Simulation summary

| formula | symmetry | theory | volume-normalised absorption cross-section of a small spherical particle in water over 400–700 nm [μm²/μm³] | volume-normalised absorption cross-section of a small spherical particle in water over 700–1350 nm [μm²/μm³] |
|---|---|---|---|---|
| tetragonal Ta4CuSi | I422 | r2SCAN | 12 | 4.6 |